When hexagonal Ti₃Sb [P6₃/mmc, hexagonal] is calculated with r²SCAN, the conventional cell volume is 140.7 Å³ and the number of formula units Z is 2.

We ran r²SCAN+rVV10 on Na3Ni11Co3O28 [P1] and found that its cell volume V (45 atoms) is 516.1 Å³.